Simulation summary

Ca2 Cl6 Pb1 (#162) was studied in r²SCAN+rVV10, where its shortest Ca–Cl bond length equals 2.72 Å and its shortest Pb–Cl bond length equals 2.90 Å.
Br9 Cd1 Cs3 Cu2 (#164) was studied in r²SCAN+U+rVV10, where its shortest Cu–Br bond length equals 2.58 Å, its shortest Cd–Br bond length equals 2.74 Å and its shortest Cs–Br bond length equals 3.71 Å.
Within r2SCAN, Ni1 Sc1 Zr1 (#62) is found to have a shortest Zr–Ni bond length of 2.51 Å and a shortest Sc–Ni bond length of 2.55 Å.
K2 Se4 Tl1 U1 (#10) was studied in r²SCAN+rVV10, where its shortest U–Se bond length equals 2.67 Å, its shortest Tl–Se bond length equals 3.16 Å and its shortest K–Se bond length equals 3.19 Å.
Within r²SCAN+rVV10, BiIn2CrS6 (P21/m) is found to have a shortest Cr–S bond length of 2.26 Å, a shortest In–S bond length of 2.54 Å and a shortest Bi–S bond length of 2.66 Å.
Ba3Ga2SnSi (Imm2) was studied in r2SCAN, where its Ga–Ga nearest-neighbor distance equals 2.46 Å, its shortest Ga–Si bond length equals 2.59 Å, its shortest Ga–Sn bond length equals 2.71 Å, its shortest Ba–Ga bond length equals 3.44 Å and its shortest Ba–Sn bond length equals 3.55 Å.
Within r2SCAN, La1 Nb1 Y1 (#129) is found to have a Nb–Nb nearest-neighbor distance of 2.79 Å, a shortest Y–Nb bond length of 3.22 Å and a La–La nearest-neighbor distance of 3.59 Å.
Within r²SCAN+rVV10, K2IrBr6 (C2/m) is found to have a shortest Ir–Br bond length of 2.46 Å and a shortest K–Br bond length of 3.33 Å.
Within r2SCAN, RbHgF4 (C2/c) is found to have a shortest Hg–F bond length of 2.03 Å and a shortest Rb–F bond length of 2.77 Å.
Within r2SCAN, Hf4 N1 O1 (#109) is found to have a shortest Hf–N bond length of 2.20 Å and a shortest Hf–O bond length of 2.20 Å.
La5V2O12 (C2) was studied in r²SCAN+U, where its shortest V–O bond length equals 1.73 Å and its shortest La–O bond length equals 2.41 Å.
Al1 Fe1 La4 (#2) was studied in r2SCAN, where its Fe–Fe nearest-neighbor distance equals 2.41 Å, its shortest La–Fe bond length equals 2.89 Å and its shortest La–Al bond length equals 3.15 Å.